Crystal & Space group & Case & Theory & Remark & Result & lab value \\
\hline
monoclinic Pb3TiO5 & P21, #4 & CB electrons & r2SCAN + SOC & - & Seebeck coefficient (1e+18 cm⁻³ doping, 600 K) -691 uV/K; Seebeck coefficient (1e+19 cm⁻³ doping, 600 K) -493 uV/K; Seebeck coefficient (1e+20 cm⁻³ doping, 600 K) -296 uV/K; Seebeck coefficient (1e+21 cm⁻³ doping, 600 K) -110 uV/K & - \\
orthorhombic ZrTa2Mo & Immm, #71 & - & r²SCAN & - & Im ε_inter at ħω = 3 eV 19; Im ε_inter at ħω = 5 eV 15 & - \\
Mn & Im-3m & - & r²SCAN & - & density 6.11 g/cm3 & density = 6.3 g/cm³ (δ (bcc), high-temperature phase, listed under 20 C) \\
triclinic CuFe(PO4)2 & P1, #1 & - & r2SCAN+U & - & net magnetization 0.2 Bohr magnetons per atom & - \\
Pm-3n V3Sn(100) on P42/mnm Bi2MgO6(100) & - & - & r2SCAN+rVV10 with HSE06 band edges & this method failed a lab check: a barrier's change between two metals on one substrate & E_c − E_F at the interface -1.13 eV; E_F − E_v at the interface 2.20 eV & - \\
NdPt4In & F-43m & - & r²SCAN & - & partial DOS of Nd 5d states at E_F per eV and Nd atom 0.34; partial DOS of Pt 5d states at E_F per eV and Pt atom 0.43; partial DOS of In 5s states at E_F per eV and In atom 0.045; partial DOS of In 5p states at E_F per eV and In atom 0.60 & - \\
monoclinic C7H7Br2N & P21/c, #14 & - & r2SCAN+rVV10 & - & conduction-band density-of-states effective mass 2.8 m_e; CB effective density of states at 300 K 1.2e+20 cm⁻³; CB1–CB2 separation 0.00 eV; effective mass of holes 4.5 m_e; hole density-of-states effective mass 6.7 m_e; valence-band effective DOS at 300 K 4.3e+20 cm⁻³ & - \\
BaPa2F11 & Ibam & - & r²SCAN & - & mean atomic volume 20 Å^3/atom & - \\
tetragonal Hf2FeNiBi2 & I-42d, #122 & - & r²SCAN & - & average electron effective mass 0.89 m_e & - \\
rhombohedral Fr4MnSb2Cl12 & R-3m, #166 & - & r2SCAN+U+rVV10 & - & modulus of the antimony nuclear quadrupole coupling e²Qq/h 116 MHz; highest-frequency Sb NQR line 34.7 MHz & - \\
CaMg2CrN4 & Pmn21 & - & r²SCAN & - & root-mean-square displacement of Ca along one axis at 0 K 0.050 angstrom; root-mean-square displacement of Mg along one axis at 0 K 0.052 angstrom; root-mean-square displacement of Cr along one axis at 0 K 0.035 angstrom; root-mean-square displacement of N along one axis at 0 K 0.056 angstrom & - \\
triclinic ZnTaO3F & P-1, #2 & F(O), 2i site at (0.21, 0.38, 0.9), under the growth conditions most favorable for the defect & r2SCAN with HSE06 band edges & further charges may be stable & defect formation energy at the valence band maximum (q = +1) -3.33 eV; defect formation energy at the valence band maximum (q = 0) 1.74 eV; defect formation energy at the valence band maximum (q = -1) 6.43 eV & - \\